At the r2SCAN level, neutral interstitial oxygen in Ti₆Sn₂O in P3̄m1 (27-atom simulation cell, with respect to the elemental phases) shows a formation energy of -3.31 eV.